Calculated properties

| formula | symmetry | case | theory | remark | result | experimental value |
|---|---|---|---|---|---|---|
| La4Bi2O9 | P1, #1 | Mg_La defect, Wyckoff site 1a, (x, y, z) = (0, 0, 0), atomic chemical potentials minimizing the defect formation energy | r2SCAN with HSE06 band edges | further charges may be stable | formation energy with the Fermi level at midgap 0.73 eV | - |
| potassium yttrium sulfate | P-3, #147 | - | r²SCAN | - | per-atom electron population of the occupied K(3p) states 6.0; mean energy of the filled potassium 3p states measured from the valence band edge -10.81 eV; per-atom electron population of the occupied Y(4d) states 1.1; mean energy of the filled yttrium 4d states measured from the valence band edge -4.07 eV; per-atom electron population of the occupied S(3p) states 1.2; mean energy of the filled sulfur 3p states measured from the valence band edge -5.90 eV | - |
| Ca3ZnGe5O14 | P321 | - | r²SCAN | - | vibrational free energy F_vib at T = 50 K 70 meV per atom; vibrational free energy F_vib at T = 100 K 68 meV per atom; vibrational free energy F_vib at T = 200 K 59 meV per atom; vibrational free energy F_vib at T = 298 K 42 meV per atom; vibrational free energy F_vib at T = 600 K -46 meV per atom; vibrational free energy F_vib at T = 1000 K -216 meV per atom | - |
| Ge(111)/Ni interface | - | - | r2SCAN with HSE06 band edges | - | electron Schottky barrier 0.729 eV; hole Schottky barrier -0.0768 eV | Ni on Ge: Schottky barrier for electrons 0.49 eV (300 K) |
| Co3GaAl2 | P4/mmm, #123 | V_Al⁰ defect, Al-rich conditions | r²SCAN | ends as Co on Al's site beside a vacancy of Co | formation energy before relaxation 3.59 eV; net moment change 2.2 Bohr magnetons | - |
| Zr5Ga4 | P63/mcm, #193 | - | r²SCAN | - | heat of formation -0.62 eV/atom | - |
| aktashite (Cu6Hg3As4S12) | - | La_Hg defect, Δμ at the growth limit of lowest defect ΔH_f | r2SCAN with HSE06 band edges | - | formation energy with the Fermi level at midgap 1.74 eV | - |
| a-Si0.64N0.36:H (50 at.% H, 1.859 g/cm3) | - | - | r2SCAN+rVV10 | a learned potential made the glass; this method failed its lab check; its conductivities tend to be low | k_AF (T = 300 K) 0.503 W/m·K; thermal diffusivity at room temperature 0.281 mm²/s | - |
| Ge2Si | I41/amd, #141 | - | GGA-PBEsol | - | volume 21.7 Å³/atom | - |
| a-Al-Y-B-O-N (cation ratio Al:Y:B = 74:16:10, N/(N+O) = 0.49) | - | - | r2SCAN+rVV10 | a learned potential made the glass | c_v (harmonic, 500 K) 0.853 J/g·K; c_v (harmonic, 600 K) 0.899 J/g·K | - |
| Na4Ni5O10 | P-1, #2 | - | r2SCAN+U | - | ρ 4.70 g/cm³; signed distance to the hull of all other phases (positive above) 0 meV per atom | - |
| brownmillerite-type Ca2MnAlO5 | - | - | r2SCAN+U | - | imaginary part of the interband dielectric function at 3 eV 0.51; imaginary part of the interband dielectric function at 5 eV 1.3 | - |
| NaLi2AcBi2 | P-3m1, #164 | T/K = 600 | r2SCAN+rVV10 | - | a-axis lattice thermal conductivity of a single 100 nm grain 1.6 W/m·K; b-axis lattice thermal conductivity of a single 100 nm grain 1.6 W/m·K; single-grain lattice thermal conductivity κ_l (c axis, 100 nm grain) 1.0 W/m·K | - |
| rhombohedral Al2O3(0001)/orthorhombic SrCaSi(001) interface | - | - | r2SCAN+rVV10 | - | ideal work of separation 2.05 J/m2; shortest distance across the interface 2.34 Å; interface dipole potential step ΔV -0.910 eV | - |
| Mn2Co2Ni2InGa | P-4m2, #115 | - | r²SCAN | - | CIE 1976 lightness 78; redness (a*) -1; b* 12; metric chroma C*_ab 12 | - |
| YFe4Si | Cmmm, #65 | - | r²SCAN | - | modulus of rigidity (G) 80.2 GPa; Young's modulus E 199 GPa; Poisson's ratio ν 0.24; ρ 6.46 g/cm³; inverse volume compressibility 127 GPa; Ranganathan–Ostoja-Starzewski anisotropy index 0.07 | - |
| Sr3Sc2N4 | C2/c, #15 | V_N⁰ defect, N-rich conditions | r²SCAN | - | E_form 3.96 eV | - |
| Ag2MgSiS4 | I-4, #82 | V_S defect | r2SCAN with HSE06 band edges | - | spectral width of the emission at room temperature (e⁻ capture, initial q = +2) 0.48 eV | - |
| (0 0 1)-oriented C18H20N4NiO6 surface | P-1, #2 | outermost layer H, subsurface H, C, H, N, 2 C, CH, 2 C and N | r2SCAN+rVV10 | - | Ni magnetic moment (topmost sites, within atomic spheres) 1.66 Bohr magnetons | - |
| AgIn2Al | R3m, #160 | - | r²SCAN | - | per-atom electron population of the occupied Ag(4d) states 9.8; E_F-referenced center of mass of the occupied Ag 4d partial DOS -5.50 eV; per-atom electron population of the occupied In(5s) states 1.2; E_F-referenced center of mass of the occupied In 5s partial DOS -5.12 eV; per-atom electron population of the occupied In(5p) states 1.9; E_F-referenced center of mass of the occupied In 5p partial DOS -3.84 eV | - |
| Rh2AgZn9 | P4/mmm, #123 | - | r²SCAN | - | CIE 1976 lightness 81; redness (a*) 3; b* 11; metric chroma C*_ab 12 | - |
| Pb15TiO17 | Pmm2, #25 | - | r2SCAN+rVV10 | - | stiffness matrix element C44 25.6 GPa; stiffness matrix element C55 24.3 GPa; stiffness matrix element C66 64.4 GPa | - |
| dreyerite (bismuth vanadate) | - | - | HSE06 | - | calculated band gap 3.85 eV | - |
| Sc2RuCu | P4/mmm | - | r²SCAN | - | Sc 3d contribution to N(E_F) in states per eV per Sc atom 0.57; Ru 4d contribution to N(E_F) in states per eV per Ru atom 0.34; Cu 3d contribution to N(E_F) in states per eV per Cu atom 0.11 | - |
| (1 0 0)-oriented Sr2SnS4 surface | Ama2, #40 | outermost layer half a plane of Sr, subsurface S, from the bulk band edges | HSE06 | - | CBM depth below vacuum 2.01 eV | - |
| BaPd2Bi2 | P21/m | (010) surface, ending in BaPd2Bi2 over BaPd2Bi2 | r2SCAN+rVV10 | - | azimuthally averaged tensile surface stress 1.6 N/m | - |
| CrTi3(PO4)6 | R3, #146 | - | r²SCAN | - | per-atom electron population of the occupied O(2p) states 4.9; mean energy of the filled oxygen 2p states measured from the valence band edge -2.94 eV | - |
| RuRh2Pd | R-3m, #166 | - | r²SCAN | - | shortest Ru–Rh bond length 2.64 Å; Pd–Pd nearest-neighbor distance 2.70 Å | - |
| chalcopyrite zinc silicon phosphide | - | free holes | r2SCAN with spin–orbit coupling | - | maximum PF/τ at room temperature 17 ×10¹⁰ W/(m K² s); maximum PF/τ at 600 K 50 ×10¹⁰ W/(m K² s); maximum PF/τ at 900 K 87 ×10¹⁰ W/(m K² s) | - |
| Sr2Bi2O7 | Imma, #74 | Sr_Bi defect, Wyck. 4d, x/a = 0.25, y/b = 0.25, z/c = 0.75 | HSE06 | - | (0/-1) level relative to the valence band maximum 1.58 eV; (0/-1) level's depth below the conduction band minimum 0.09 eV; (-1/-3) level relative to the valence band maximum 1.60 eV; (-1/-3) level's depth below the conduction band minimum 0.07 eV | - |
| Lu2Ti4O11 | C2/c | interstitial O | r2SCAN with HSE06 band edges | further charges may be stable | spectral width of the emission at room temperature (e⁻ capture, initial q = +1) 0.70 eV | - |
| HfTi2S6 | P-31m, #162 | - | r2SCAN+rVV10 | - | cohesive energy with SOC 5.42 eV/atom | - |